{"formula": "CaPdAg", "sg": "No. 74", "xc": "PET-OMat-S (machine-learned potential)", "shear modulus (Hill average) [GPa]": 28.35, "Young's modulus (Hill average) [GPa]": 75.46, "Poisson's ratio (Hill average)": 0.331, "longitudinal speed of sound in a polycrystal [km/s]": 4.068, "transverse speed of sound in a polycrystal [km/s]": 2.045, "elastic Debye temperature [K]": 248.4}
{"formula": "LaY2PuO8", "sg": "No. 65", "xc": "DFT-r2SCAN", "energy above hull [meV/atom]": 105, "cohesive energy [eV/atom]": 6.44, "density [g/cm³]": 6.19, "formation energy with spin-orbit coupling [eV/atom]": -3.316}
{"formula": "TaSe4", "sg": "P4/mcc", "xc": "DFT-r2SCAN", "states at Fermi level with spin-orbit coupling [per eV per atom]": 0.24}
{"formula": "Er3CuSnS7", "sg": "P63", "case": "Sb on Sn's site", "xc": "r²SCAN with HSE06 band edges", "remark": "4f levels left out", "transition level above valence band (+1/0) [eV]": 1.23, "transition level below conduction band (+1/0) [eV]": 1.25, "transition level above valence band (0/-1) [eV]": 1.39, "transition level below conduction band (0/-1) [eV]": 1.10}
{"formula": "Zr2CoIr2CuAl2", "sg": "No. 115", "xc": "DFT-r2SCAN", "resistivity times mean free path along worst axis [×10⁻¹⁶ Ω m²]": 15.5}
{"formula": "LiAgSiF6", "sg": "No. 163", "xc": "DFT-r2SCAN", "electrons per atom (filled shells, Ag 4d)": 10, "band centre from the valence band top (filled shells, Ag 4d) [eV]": -0.52, "electrons per atom (filled shells, Si 3p)": 0.6, "band centre from the valence band top (filled shells, Si 3p) [eV]": -6.71, "electrons per atom (filled shells, F 2p)": 5.7, "band centre from the valence band top (filled shells, F 2p) [eV]": -4.58}
{"formula": "Cs2SeI4", "sg": "No. 139", "case": "+2.4% (001) biaxial strain", "xc": "CHGNet 0.3.0+D3(BJ) (machine-learned potential)", "lowest optical phonon at the zone centre (negative if imaginary) [cm⁻¹]": -31.50}
{"formula": "BaSi(PO4)2", "sg": "No. 12", "case": "T = 300 K", "xc": "DFT-r2SCAN", "median speed (heat carriers along the worst direction) [km/s]": 2.4, "median lifetime (heat carriers along the worst direction) [ps]": 11}
{"formula": "SrBe13", "sg": "Fm-3c", "case": "(110) surface, ending in Be over 2 Be", "xc": "DFT-r2SCAN", "tensile surface stress averaged over directions [N/m]": 0.5}
{"formula": "Mn2Sb3Te", "sg": "Pm", "xc": "DFT-r2SCAN", "net magnetic moment [μB/atom]": 0.00}
{"formula": "Ag2AlGaO4", "sg": "P-6m2", "case": "2 + 2 superlattice", "xc": "TPSSh", "calculated band gap [eV]": 1.84}
{"formula": "Ca2IrSn2", "sg": "C2/m", "xc": "DFT-r2SCAN", "elastic constant (C46) [GPa]": 4.2}
{"formula": "HfSnF6", "sg": "Fm-3m", "xc": "DFT-r2SCAN", "gap slope with pressure [meV/GPa]": -104, "calculated gap slope with log volume [eV]": 5.66, "calculated least direct gap slope with log volume [eV]": 5.66, "hydrostatic bulk modulus [GPa]": 54.6}
{"formula": "Cu2NiO3", "sg": "No. 59", "xc": "r²SCAN+U", "largest spin moment within a sphere [μB]": 1.66, "best other order less best altermagnet [meV per magnetic atom]": -102}
{"formula": "NbSbO4", "sg": "No. 7", "xc": "r²SCANh", "net magnetic moment [μB/atom]": 0.00}
{"formula": "Ge3C", "sg": "P-3m1", "xc": "PET-OMat-S (machine-learned potential)", "remark": "without LO-TO splitting", "highest zone-center phonon frequency [cm-1]": 834}